Computed values

When Sc3CoGa11 (P4/mmm) is calculated with r²SCAN, the formation energy per atom is -0.48 eV atom⁻¹. We ran LDA on silicon phosphide (SiP) (I4mm) and found that its ρ_0λ within the basal plane is 7.368 10⁻¹⁶ Ω m² and its ρλ along the c-axis is 52.27 10⁻¹⁶ Ω m². When AgZn5 (P-62m) is calculated with GGA-PBEsol, the bulk modulus B_0 is 104 GPa. We ran r²SCAN on Sr2Pt2Zn15 (R-3m) and found that its electric field gradient V_zz at Sr is -1.74 ×10²¹ V/m², its EFG asymmetry parameter η at the Sr site is 0.00, its magnitude of C_Q(Sr) is 12.9 MHz and its highest zero-field quadrupole resonance frequency of the Sr nuclei is 2.14 MHz. When AgInCr2O8·2H2O (P-1) is calculated with r²SCAN, the average Bader charge of Ag is 0.83 e, the average Bader charge of In is 2.11 e, the average Bader charge of Cr is 2.20 e, the average Bader charge of O is -1.00 e and the average Bader charge of H is 0.66 e. We ran r²SCAN on a self-trapped hole in Ba2Bi2O7 (Imma) and found that its trapping energy E_trap is 0.20 eV, its height of the level above the top of the valence band is 0.79 eV and its structural distortion energy ΔE_dist is 0.59 eV. We ran r²SCAN on the (001) surface of La5Ge6 (Cmmm) (ending in half a plane of La2Ge4 over La3Ge2) and found that its La surface-atom displacement along the outward normal, referenced to the slab center is -0.19 Å and its Ge surface-atom displacement along the outward normal, referenced to the slab center is -0.32 Å. We ran HSE on CsK2Cd2Cl7 (I4/mmm) and found that its computed smallest direct gap is 4.34 eV and its computed electronic band gap E_g with SOC included is 3.93 eV. We ran r²SCAN on Sr2AgAuCo2Si4 (C222) and found that its wavenumber of the lowest-lying optical phonon at the Brillouin zone centre (negative if imaginary) is 83.08 cm⁻¹. When Zr2Te3 (P21/m) is calculated with r2SCAN+rVV10, the Zr-4d N(E_F) per eV per Zr atom is 0.42, the Te-5s N(E_F) per eV per Te atom is 0.003 and the Te-5p N(E_F) per eV per Te atom is 0.048. When monoclinic Ni4B3 is calculated with r2SCAN+DMFT at 600 K with a fixed double counting, paramagnetic, the computed paramagnetic-phase band gap from dynamical mean-field theory is 0.0 eV, the correlation-induced mass enhancement calculated with DMFT is 1.24, the DMFT-calculated electronic heat capacity coefficient per f.u. is 7.1 mJ/(mol K²), the maximum root-mean-square z component of the instantaneous local moment in DMFT is 1.03 μB and the max. long-lived local moment m_z (DMFT, PM phase) is 0.05 μB. When Rh3Ir2Pt (P4/mmm) is calculated with r²SCAN, the color coordinate L* is 91, the colour parameter a* is -1, the b* (CIELAB color) is 2 and the C* (CIELAB color) is 3. We ran r2SCAN+U on Rb2BaNpO5 (Immm) and found that its n(Np 5f) per atom summed over filled states is 3.6, its centre of gravity of the occupied Np 5f states with respect to the top of the valence band is -1.18 eV, its n(O 2p) per atom summed over filled states is 4.8 and its centre of gravity of the occupied O 2p states with respect to the top of the valence band is -1.80 eV. When Cu3Au2 (C2/m) is calculated with r²SCAN, the plasma energy is 7.82 eV, the rms band velocity at the Fermi level is 11.0 ×10⁵ m/s, the product of electrical resistivity ρ and carrier mean free path λ is 9.03 ×10⁻¹⁶ Ω m², the minimum plasma energy ħω_p is 7.71 eV, the largest principal plasma frequency is 7.98 eV and the product of resistivity and electron mean free path along the most favourable axis is 8.64 ×10⁻¹⁶ Ω m². When Tb3ONSe2 (C2/m) is calculated with r²SCAN, the bulk modulus B_0 is 80 GPa. We ran HSE on electron carriers in praseodymium oxyiodide (PrOI) (P4/nmm) and found that its 600 K Seebeck coefficient when doped to 1e+18 carriers per cubic centimeter is -751 μV/K, its 600 K Seebeck coefficient when doped to 1e+19 carriers per cubic centimeter is -553 μV/K, its 600 K Seebeck coefficient when doped to 1e+20 carriers per cubic centimeter is -355 μV/K and its 600 K Seebeck coefficient when doped to 1e+21 carriers per cubic centimeter is -160 μV/K. We ran r2SCAN+rVV10 on amorphous Ge49Sb7Se22Te22 (remark: a learned potential made the glass) and found that its ρ is 5.23 g/cm^3. When cadmium hexacyanoruthenate(II) (Cd2Ru(CN)6) (P-31m) (at 300 kelvin) is calculated with r²SCAN, the isochoric volumetric heat capacity is 1.90 MJ/(m³ K). We ran HSE on HfTiNbN3 (I4mm) and found that its wavenumber of the lowest-lying optical phonon at the Brillouin zone centre (negative if imaginary) is 132.9 cm⁻¹. When Cs2N3Br (P4/mbm) is calculated with MACE-MPA-0 (machine-learned potential), the formation energy per atom is -0.78 eV atom⁻¹. We ran r2SCAN + SOC on Cu2ZnO4 (I41/amd) (remark: The undoped crystal's own electrons and holes change the coefficient by 10 μV/K or more up to 10¹⁹ per cm³ at 600 K and up to 10²⁰ at 900 K, and the second set's often at heavier doping and lower temperature too. Those values, of which some even have their sign reversed, hang on the gap, and on giving electrons and holes the same relaxation time. r2SCAN usually makes a gap too narrow. HSE06 gives these bands a gap of 2.26 eV) and found that its Seebeck coefficient S_a of the undoped material at room temperature is -789 μV/K, its Seebeck coefficient S_a of the undoped material at 600 K is -481 μV/K, its Seebeck coefficient S_a of the undoped material at 900 K is -361 μV/K, its intrinsic c-axis thermopower at room temperature is 1093 μV/K, its intrinsic c-axis thermopower at 600 K is 685 μV/K and its intrinsic c-axis thermopower at 900 K is 517 μV/K. When ordered Y2Hf0.5Zr0.5N3 (C2/m) is calculated with SCAN+rVV10, the average volume per atom is 13.4 Å³/atom. When AlCr2S4 (Fd-3m) is calculated with HSE, the computed electronic band gap is 0.00 eV. We ran vdW-DF3-opt1 on ScBiO4 (Cmmm) and found that its bulk modulus B_0 is 158 GPa. We ran LDA on Sr2MgBN3 (P4/mmm) and found that its average volume per atom is 15.1 Å³/atom. When the cubic cadmium sulfide (110)/tetragonal copper gallium telluride (110) interface is calculated with r2SCAN+rVV10, the valence-band edge of the film above that of the substrate is -1.68 eV. We ran MACE-MPA-0 (machine-learned potential) on BaAgSn (P6_3/mmc) and found that its G_Hill is 14.61 GPa, its isotropic Young's modulus in the Voigt–Reuss–Hill (VRH) scheme is 36.50 GPa, its stiffness matrix element C11 is 51.79 GPa, its stiffness matrix element C12 is 20.98 GPa, its stiffness matrix element C13 is 17.10 GPa and its stiffness matrix element C33 is 23.80 GPa. We ran r2SCAN+U on CaMnTi(PO4)3 (Cc) (at 300 kelvin) and found that its isochoric volumetric heat capacity is 2.14 MJ/(m³ K). When Au6ZnGa2 (C2/m) is calculated with r²SCAN, the n(Au 5d) per atom summed over filled states is 9.7, the E_F-referenced center of mass of the occupied Au 5d partial DOS is -4.65 eV, the n(Zn 3d) per atom summed over filled states is 10, the E_F-referenced center of mass of the occupied Zn 3d partial DOS is -7.75 eV, the n(Ga 4s) per atom summed over filled states is 1.4 and the E_F-referenced center of mass of the occupied Ga 4s partial DOS is -6.48 eV. We ran r2SCAN+U on BaCo2(PO4)2 (P21/c) and found that its computed electronic band gap is 3.84 eV. When Sc2FeAu (P4/mmm) is calculated with r²SCAN, the product of resistivity and electron mean free path along the least favourable axis is 14.3 ×10⁻¹⁶ Ω m² and the degree of transport spin polarisation is 41 %. We ran r2SCAN+rVV10 on non-crystalline Ga17Ge10Sb43Se30 (remark: a learned potential made the glass) and found that its ρ is 5.480 g/cm^3, its modulus of elasticity in tension is 36.4 GPa, its CN_avg is 3.22, its mean bond length is 2.651 Å and its energy of formation is -0.163 eV atom⁻¹.